First-principles data

1. monoclinic HfO2 [P21/c], In on Hf's site next to Sr on Hf's site: PBE0 association energy for In_Hf^- + Sr_Hf^2- → (In_Hf-Sr_Hf)^3- (energy cost of separating the pair) -0.31 eV